Calculated properties

triclinic MnFe₃Sb₂(PO₄)₆ in #1 by r²SCAN+U → effective density of valence states at 300 K 3.3e+20 per cm³, distance to the next valence band of its spin 0.16 eV, distance to the valence top of the other spin 0.23 eV
Ba3Fe3NbSi2O14 in P321 by r²SCAN+U → effective density of valence states at 300 K 1.2e+20 per cm³, distance to the next valence band of its spin 0.07 eV, distance to the valence top of the other spin 0.24 eV
trigonal Mn₂I₃Br in #156 by r²SCAN+U+rVV10 → effective density of valence states at 300 K 1e+20 per cm³, distance to the next valence band of its spin 0.00 eV, distance to the valence top of the other spin 0.27 eV
AgUF6 in R-3 by r²SCAN+U → effective density of valence states at 300 K 2.1e+21 per cm³, distance to the next valence band of its spin 0.00 eV, distance to the valence top of the other spin 0.02 eV